Calculated properties

Task: estimate the OFR2 result for orthorhombic SnSr4As in Cmcm.
Answer: unit cell volume (24 atoms) 833.3 Å³

Task: estimate the DFT (r2SCAN) result for ThOs2 in P63/mmc.
Answer: unit cell volume 455.3 Å³ and number of atoms in the cell 24

Q: What does DFT-PBE give for RhCu5Al2 in R-3m?
A: The unit cell volume (hexagonal axes, Z = 3) is 310.0 Å³.

Q: What does DFT (r2SCAN) give for tetragonal Pt3Ir3Ni2 in P4/nmm?
A: The unit cell volume (Z = 2) is 220.8 Å³ and the volume per atom is 13.80 Å³.

Q: What does DFT (r2SCAN) give for cubic Cu4AgZr in F-43m?
A: The unit cell volume is 333.5 Å³ and the number of formula units Z is 4.

Q: What does rev-vdW-DF2 give for Nb4Mo3Pt in Pmmm?
A: The unit cell volume is 132.7 Å³ and the number of atoms in the cell is 8.

Task: estimate the r2SCAN+U result for MnTa2O6 in P42/mnm.
Answer: unit cell volume (18 atoms) 212.8 Å³

Q: What does PET-OMat-S (machine-learned potential) give for tetragonal NiOsSc2 in P4/mmm?
A: The unit cell volume (4 atoms) is 65.46 Å³.

Q: What does MACE-MPA-0+D3(BJ) (machine-learned potential) give for tetragonal ordered Ba0.5Sr0.5HfO3 in P4/mmm?
A: The unit cell volume (10 atoms) is 143.0 Å³.

Q: What does AM05 give for cotunnite-type SrCl2?
A: The unit cell volume (12 atoms) is 309.7 Å³ and the volume per atom is 25.81 Å³.

Q: What does hybrid DFT (HSE06) give for LaGaTe2 in Pmc21?
A: The unit cell volume is 502.7 Å³, the number of formula units Z is 4 and the volume per atom is 31.42 Å³.

Q: What does r2SCAN+rVV10 give for monoclinic Ga2InSe2S in Cm?
A: The unit cell volume is 605.3 Å³ and the number of atoms in the cell is 24.